Simulation summary

r²SCAN predicts that NaBaOs4P4 in Cmmm has a total magnetic moment per atom of 0.0 μ_B/atom.
r²SCAN+rVV10 predicts that sodium zinc orthosilicate in Pc has a total magnetic moment per atom of 0.0 μ_B/atom.
r²SCAN+rVV10 gives NdAuSb2 in P4/nmm (remark: 4f moments left out) a total magnetic moment per atom of 0.0 μ_B/atom.
r²SCAN+rVV10 predicts that YVO4 in I41/amd has a total magnetic moment per atom of 0.0 μ_B/atom.
r²SCAN+rVV10 gives Na2CN in R3m a total magnetic moment per atom of 0.0 μ_B/atom.
r²SCAN predicts that CaBiO2Br in Cmcm has a total magnetic moment per atom of 0.0 μ_B/atom.
r²SCAN gives lutetium digermanate in C2/m a total magnetic moment per atom of 0.0 μ_B/atom.
r²SCAN+D4 gives CuAlTeSe in I212121 a total magnetic moment per atom of 0.0 μ_B/atom.
r²SCAN predicts that Li2Nb7O11 in P-3m1 has a total magnetic moment per atom of 0.0 μ_B/atom.
r²SCAN predicts that delafossite copper tantalum nitride has a total magnetic moment per atom of 0.0 μ_B/atom.
r²SCAN predicts that EuZn5 in P6/mmm has a total magnetic moment per atom of 0.0 μ_B/atom.
r²SCAN gives BiSnS2 in R-3m a total magnetic moment per atom of 0.0 μ_B/atom.
r²SCAN predicts that Ti9In3H2 in R3m (remark: the magnetic order is undecided) has a total magnetic moment per atom of 0.1 μ_B/atom.
r²SCAN gives LiCaN in P42/mmc a total magnetic moment per atom of 0.0 μ_B/atom.
r²SCAN predicts that NaReO4 in P3121 has a total magnetic moment per atom of 0.0 μ_B/atom.
r²SCAN gives GdRhBi in P-62m a total magnetic moment per atom of 2.4 μ_B/atom.
r²SCAN+rVV10 gives Ga2HfSe4 in R3m a total magnetic moment per atom of 0.0 μ_B/atom.
r²SCAN+rVV10 gives osmium(IV) chloride in Cmmm a total magnetic moment per atom of 0.0 μ_B/atom.
r²SCAN+rVV10 predicts that BS4 in I41/amd (remark: the magnetic order is undecided) has a total magnetic moment per atom of 0.2 μ_B/atom.
r²SCAN predicts that Tl6GeO4(AsO4) in P3 has a total magnetic moment per atom of 0.0 μ_B/atom.
r²SCAN predicts that cubic Laves phase LaRh2 has a total magnetic moment per atom of 0.0 μ_B/atom.
HSE06 gives Sr2BN2(N3) in C2/m a total magnetic moment per atom of 0.0 μ_B/atom.
r²SCAN gives Y6Pd2Sn in Immm a total magnetic moment per atom of 0.0 μ_B/atom.
r²SCAN+U predicts that 1T-vanadium dichloride has a total magnetic moment per atom of 0.0 μ_B/atom.